formula & symmetry & functional & result \\
\hline
orthorhombic Li5CaF7 & Cmcm, no. 63 & r2SCAN meta-GGA & unit-cell volume 485.7 Å³; number of atoms in the cell 52 \\
LuI3 & R-3 & r2SCAN+rVV10 & cell volume V (hexagonal axes, Z = 6) 970.6 Å³ \\